Calculated properties

Formula, Symmetry, Theory, Remark, Result
NaLiZnSiTe4, I-4, HSE, -, unit cell volume (16 atoms) 498.2 Å³
Ni4CuIn, F-43m, DFT-LDA, -, conventional cell volume (Z = 4) 283.0 Å³
Ca2AuIn, P4/mmm, PET-MAD-S 1.6 (machine-learned potential), -, cell volume (Z = 1) 103.5 Å³
Zr6IrBiSb, P-62m, PET-OMat-S (machine-learned potential), -, volume of the unit cell 403.6 Å³; number of atoms in the cell 18
SrRuZn, P-6m2, mBEEF, -, unit cell volume (Z = 1) 68.17 Å³
ScPS2, C2/c, GGA-PBEsol, -, conventional cell volume 303.3 Å³; number of atoms in the cell 16
LaTeO, Cmce, GGA-PBEsol, -, unit cell volume 549.4 Å³; number of atoms in the cell 24
CdHfN2, I-42d, r²SCAN, -, volume of the conventional unit cell (16 atoms) 248.6 Å³
PtTe, R-3m, PBE+D3(BJ), -, cell volume V (hexagonal axes) 267.8 Å³; number of atoms in the cell 12
CsRb3Ag2PAs, Pm, HSE, -, unit cell volume (8 atoms) 271.4 Å³
delafossite CuScO2, R-3m, PET-MAD-S 1.6 (machine-learned potential), -, "cell volume V (hexagonal axes, 12 atoms) 152.4 Å³; volume per atom 12.70 Å³"
MnFe3, C2/m, MACE-MPA-0 (machine-learned potential), -, conventional cell volume 85.79 Å³; number of formula units Z 2
Ca3CuN2O, P4/mmm, HSE12s, -, unit-cell volume (7 atoms) 104.0 Å³
Sn6CSi3, Cm, GGA-PBEsol, -, unit cell volume 500.7 Å³; number of formula units Z 2
Ba2LiAg3In3Ge, P-4m2, PET-OMat-S (machine-learned potential), doubtful: it relaxed to a cell whose proportions differ from the given one's by over 8%, unit cell volume (10 atoms) 270.7 Å³; volume per atom 27.07 Å³
BaGe3, P6_3/mmc, r²SCAN, -, unit cell volume 209.0 Å³; number of atoms in the cell 8
Na2LiN9, C2/m, r²SCAN, -, unit cell volume 309.5 Å³; number of atoms in the cell 24
Al4N3P, P-43m, PET-OMat-S (machine-learned potential), -, cell volume 102.8 Å³; number of formula units Z 1
KTlO2, R-3m, rev-vdW-DF2, -, "unit cell volume (hexagonal axes, Z = 3) 190.9 Å³"
rhombohedral CrBr3, -, r2SCAN0, -, "volume of the conventional unit cell (hexagonal axes, Z = 6) 676.8 Å³"
TaB2, P63/mmc, GGA-PBE, -, unit cell volume (Z = 4) 118.0 Å³
TiMoRuCo3, R3m, GGA-PBEsol, -, volume of the unit cell (hexagonal axes) 223.3 Å³; number of formula units Z 3; volume per atom 12.40 Å³
Mo4S5Se2Te, Pm, PET-MAD-S 1.6+D3(BJ) (machine-learned potential), -, conventional cell volume 235.4 Å³; number of formula units Z 1
Zn3HfO5, Pbcm, r²SCAN, -, cell volume (Z = 4) 433.8 Å³